Calculated properties

Within GGA-PBEsol, CaMg$_{2}$S$_{3}$ (Immm) is found to have an electron effective mass of 0.44 m_0.
Within r2SCAN+U+rVV10, 6H-RbMnCl$_{3}$ is found to have an electron effective mass of 9.90 m_0.
Cu$_{4}$C$_{4}$N$_{4}$SeS$_{3}$ (Cm) was studied in r²SCAN (remark: doubtful), where its electron effective mass equals 0.81 m_0.
PbBi$_{2}$Ta$_{2}$O$_{9}$ (Cmcm) was studied in r²SCAN, where its electron effective mass equals 0.52 m_0.
Within r2SCAN+rVV10, RbNaSc$_{2}$Cl$_{8}$ (R-3) is found to have an electron effective mass of 20.00 m_0.
Within HSE03, BaHfIrAl (F-43m) is found to have an electron effective mass of 0.23 m_0.
Within r2SCAN+rVV10, SiAs (Cmc2$_{1}$) is found to have an electron effective mass of 0.40 m_0.
Within r²SCAN, Ba$_{2}$In$_{2}$O$_{5}$ (I-42m) is found to have an electron effective mass of 0.38 m_0.
thiourea (CH$_{4}$N$_{2}$S) (Pnma) (under an applied pressure of 8 GPa) was studied in r2SCAN+D3(BJ), where its electron effective mass equals 1.14 m_0.
Within r2SCAN+rVV10, C$_{16}$H$_{18}$N$_{2}$O$_{3}$S (P-1) is found to have an electron effective mass of 6.20 m_0.
Within r²SCAN, Dy$_{2}$GeTaN$_{5}$ (Cmc2$_{1}$) is found to have an electron effective mass of 0.40 m_0.
ZnTi2Sn2O7 (C2/c) was studied in r2SCAN+rVV10, where its electron effective mass equals 1.00 m_0.
NaTlMoBr$_{6}$ (P-31c) was studied in r2SCAN+U+rVV10, where its electron effective mass equals 27.00 m_0.
Within r2SCAN+rVV10, KSrRhCl$_{6}$ (P-31c) is found to have an electron effective mass of 17.00 m_0.
CsK2MoS4 (Fmm2) was studied in r2SCAN+rVV10, where its electron effective mass equals 2.80 m_0.
Within r2SCAN+U, LaCoIrO6 (P312) is found to have an electron effective mass of 8.00 m_0.
Within r2SCAN+rVV10, Cs2Rb2NiPdSe4 (Pmm2) is found to have an electron effective mass of 0.80 m_0.
Tl$_{3}$TaSe$_{3}$S (R3m) was studied in r2SCAN+rVV10, where its electron effective mass equals 0.85 m_0.
Within r²SCAN, LiHfF$_{5}$ (C2/c) is found to have an electron effective mass of 3.40 m_0.
La9Ni5O19 (Fmm2) was studied in r2SCAN+U, where its electron effective mass equals 1.20 m_0.
Within r²SCAN, Sr$_{3}$CdPdO$_{6}$ (R-3c) is found to have an electron effective mass of 4.70 m_0.
NaBaCoH6 (F-43m) was studied in rSCAN, where its electron effective mass equals 0.98 m_0.
MgTiIrGa (F-43m) was studied in r²SCAN (remark: doubtful), where its electron effective mass equals 1.30 m_0.
AgAlP$_{2}$SeS$_{5}$ (P1) was studied in rev-vdW-DF2, where its electron effective mass equals 0.31 m_0.